Computed values

BaNiPu₂N₄ [No. 63]
functional: DFT (r2SCAN)
energy above hull: 0.0 meV/atom
cohesive energy: 5.15 eV/atom
states at Fermi level: 0.37 per eV per atom
unenhanced Sommerfeld coefficient: 6.88 mJ/(mol K²)
density: 10.17 g/cm³
formation energy with spin-orbit coupling: -1.158 eV/atom

Y₂Zn₅Ga₃ [No. 72]
functional: DFT (r2SCAN)
energy above hull: 6 meV/atom
cohesive energy: 2.90 eV/atom
states at Fermi level: 0.31 per eV per atom
unenhanced Sommerfeld coefficient: 7.4 mJ/(mol K²)
density: 6.65 g/cm³

MnCoNi₂Al₄ [No. 123]
functional: PBEsol+DMFT
electronic heat capacity coefficient γ: 17.576 mJ/(mol K²)

t-zirconia (ZrO2), P = 10 GPa
functional: DFT-PBEsol
lowest optical phonon at the zone centre (negative if imaginary): 152.4 cm⁻¹
mean linear thermal expansion coefficient at 300 K: 7.412 10⁻⁶/K
thermal expansion coefficient across the c axis at 300 K: 6.876 10⁻⁶/K
thermal expansion coefficient along the c axis at 300 K: 8.486 10⁻⁶/K
mean Grüneisen parameter at 300 K: 1.843
heat capacity at constant pressure at 300 K: 55.86 J/(mol K)
observed: ZrO2 (tetragonal, P42/nmc) at ambient pressure: linear thermal expansion coefficient = 10.5 10⁻⁶/K (ceramic, 303 to 873 K, Y2O3-stabilised (Y-TZP)), linear thermal expansion coefficient = 11.4 10⁻⁶/K (along c, yttria-stabilised), heat capacity = 51.6 J/(mol K) (ceramic, 298 K)

amorphous Co47Fe34B19
functional: DFT (r2SCAN)
remark: a learned potential made the glass
vibrational entropy at 300 K: 3.08 k_B per atom
zero-point energy: 47.6 meV/atom

BaSr₂Al₅ [No. 194]
functional: DFT (r2SCAN)
energy above hull: 0.0 meV/atom
cohesive energy: 3.26 eV/atom
states at Fermi level: 0.39 per eV per atom
unenhanced Sommerfeld coefficient: 7.28 mJ/(mol K²)
density: 3.41 g/cm³

NiMn₃(PO₄)₄ [No. 6]
functional: r2SCAN+U
energy above hull: 40 meV/atom
states at Fermi level: 0.13 per eV per atom
unenhanced Sommerfeld coefficient: 7.4 mJ/(mol K²)
density: 3.78 g/cm³

InAl2N3 [Cmc21]
functional: DFT (r2SCAN)
vibrational entropy (50 K): 3.6 J/(mol K)
vibrational entropy (100 K): 16.8 J/(mol K)
vibrational entropy (200 K): 49.8 J/(mol K)
vibrational entropy (298 K): 83.4 J/(mol K)
vibrational entropy (600 K): 166.2 J/(mol K)
vibrational entropy (1000 K): 237.0 J/(mol K)